r2SCAN meta-GGA gives AlGaLa$_2$Pd$_4$ (P$\bar{3}$m1) an energy above hull (E$_{hull}$) of 16 meV/atom, a cohesive energy per atom of 4.72 eV atom⁻¹, a N(E$_F$) of 0.50 per eV per atom, a Sommerfeld constant without mass enhancement of 9.36 mJ/(mol K²) and a crystal density of 8.02 g cm⁻³. PBEsol+DMFT predicts that AlB$_2$Fe$_2$ (Cmmm) has a Sommerfeld constant of 26.295 mJ/(mol K²). r²SCAN+rVV10 predicts that CaLa$_4$Se$_8$Y$_3$ (R$\bar{3}$m) has an energy above hull (E$_{hull}$) of 14 meV/atom, a cohesive energy per atom of 5.55 eV atom⁻¹, a N(E$_F$) of 0.55 per eV per atom, a Sommerfeld constant without mass enhancement of 20.8 mJ/(mol K²) and a crystal density of 5.97 g cm⁻³. r2SCAN meta-GGA gives Cu$_3$Sn with 6/30 of the Cu sublattice occupied by Ag and 4/10 of the Sn sublattice by In a volume change relative to the constituent elements of -8.01 %, a formation energy (E$_{form}$) of 0.0121 eV/atom and an energy relative to the lowest-energy decomposition products of 0.045 eV/atom. Measurements on unstrained CoB (Pnma) find a Sommerfeld coefficient of 0.66 mJ/(mol K²). PBEsol+DMFT gives CoB (cobalt monoboride) (Pnma) ((010)-plane biaxial strain: +1.5%) a Sommerfeld constant of 0.948 mJ/(mol K²). r2SCAN meta-GGA predicts that melt-quenched amorphous B$_{26}$Ni$_{74}$ (remark: a learned potential made the glass) has a S$_{vib}$ at T = 300 K of 2.92 k_B per atom and a ZPE of 51.3 meV/atom. r2SCAN meta-GGA predicts that Sc6RhSn2 (P-62m) has an energy above hull (E$_{hull}$) of 32 meV/atom, a cohesive energy per atom of 4.68 eV atom⁻¹, a N(E$_F$) of 0.65 per eV per atom, a Sommerfeld constant without mass enhancement of 13.77 mJ/(mol K²), a crystal density of 5.02 g cm⁻³ and an energy of formation including the spin-orbit interaction of -0.669 eV atom⁻¹. r2SCAN meta-GGA predicts that Mg3Ni2PtIn3 (P-62m) has an energy above hull (E$_{hull}$) of 101 meV/atom, a cohesive energy per atom of 3.34 eV atom⁻¹, a N(E$_F$) of 0.36 per eV per atom, a Sommerfeld constant without mass enhancement of 7.65 mJ/(mol K²), a crystal density of 7.80 g cm⁻³ and an energy of formation including the spin-orbit interaction of -0.296 eV atom⁻¹. r2SCAN meta-GGA predicts that TiFeNiRh (Pmmm) has an energy above hull (E$_{hull}$) of 60 meV/atom, a cohesive energy per atom of 5.31 eV atom⁻¹, a N(E$_F$) of 0.52 per eV per atom, a Sommerfeld constant without mass enhancement of 4.88 mJ/(mol K²) and a crystal density of 8.58 g cm⁻³. r²SCAN+rVV10 predicts that GaNSr$_2$ (Pnma) has an energy above hull (E$_{hull}$) of 37 meV/atom, a cohesive energy per atom of 3.61 eV atom⁻¹, a N(E$_F$) of 0.36 per eV per atom, a Sommerfeld constant without mass enhancement of 3.40 mJ/(mol K²) and a crystal density of 4.45 g cm⁻³. r²SCAN+rVV10 predicts that CuC$_2$N$_3$ (copper(I) dicyanamide) (Cmcm) has an entropy of lattice vibrations at 50 K of 19.8 J/(mol K), an entropy of lattice vibrations at 100 K of 47.4 J/(mol K), an entropy of lattice vibrations at 200 K of 93.0 J/(mol K), an entropy of lattice vibrations at 298 K of 129.0 J/(mol K), an entropy of lattice vibrations at 600 K of 206.4 J/(mol K) and an entropy of lattice vibrations at 1000 K of 271.2 J/(mol K). r²SCAN+rVV10 gives Ba$_9$N$_2$Sb$_3$ (P$\bar{3}$m1) an energy above hull (E$_{hull}$) of 61 meV/atom, a cohesive energy per atom of 3.70 eV atom⁻¹, a N(E$_F$) of 0.48 per eV per atom, a Sommerfeld constant without mass enhancement of 16.0 mJ/(mol K²), a crystal density of 5.56 g cm⁻³ and an energy of formation including the spin-orbit interaction of -0.989 eV atom⁻¹. r²SCAN+rVV10 predicts that Ba$_4$I$_2$SiTe (P2/m) has an energy above hull (E$_{hull}$) of 15 meV/atom, a cohesive energy per atom of 3.91 eV atom⁻¹, a N(E$_F$) of 0.05 per eV per atom, a Sommerfeld constant without mass enhancement of 0.88 mJ/(mol K²), a crystal density of 4.56 g cm⁻³ and an energy of formation including the spin-orbit interaction of -1.515 eV atom⁻¹. r2SCAN meta-GGA predicts that Co$_4$EuLiP$_4$ (P4/mmm) has an energy above hull (E$_{hull}$) of 8 meV/atom, a cohesive energy per atom of 4.38 eV atom⁻¹, a N(E$_F$) of 0.59 per eV per atom, a Sommerfeld constant without mass enhancement of 14.0 mJ/(mol K²) and a crystal density of 6.21 g cm⁻³. r2SCAN meta-GGA predicts that O$_8$Pa$_3$Th (R$\bar{3}$m) has an energy above hull (E$_{hull}$) of 14 meV/atom, a cohesive energy per atom of 7.89 eV atom⁻¹, a N(E$_F$) of 0.44 per eV per atom, a Sommerfeld constant without mass enhancement of 12.6 mJ/(mol K²), a crystal density of 10.49 g cm⁻³ and an energy of formation including the spin-orbit interaction of -3.924 eV atom⁻¹. DFT (PBEsol) predicts that AgAsBa$_2$ (R$\bar{3}$m) has a minimum optical phonon frequency ω$_{min}$ at the Γ point (imaginary modes negative) of 57.50 cm⁻¹, a linear CTE α$_{avg}$ (300 K) of 14.54 ppm/°C, a mode-averaged Grüneisen parameter at T = 300 K of 0.907, a heat capacity C$_p$ at 300 K of 99.56 J/(mol K) and a S at 298.15 K of 209.00 J/(mol K).